With AM05, we obtain for VSr2O3 (space group #12) a total magnetic moment per formula unit of 0.00 μB.
Calculations on Bi2PoTeSe (space group #166) with r2SCAN+rVV10 yield a total magnetic moment of 0.00 μB per formula unit.
Calculations on Ga2Mn (space group #123) with WC (remark: other calculations of this phase find no net moment) yield a net magnetic moment of 1.42 μB/formula unit.
With r2SCAN, we obtain for ScBa2O4 (space group #139) a magnetic moment per formula unit of 1.00 μB.
With r2SCAN, we obtain for GaBa2N (space group #62) a magnetic moment of 0.00 μB/formula unit.
With r2SCAN+U, we obtain for Cr7AlO12 (space group #146) a net moment per formula unit of 3.0 μB.
With r2SCAN+rVV10, we obtain for TiPdS2 (space group #12) a total magnetic moment of 0.00 μB per formula unit.
Calculations on CoBaOS (space group #63) with r2SCAN+rVV10 yield a net moment of 0.00 μB/formula unit.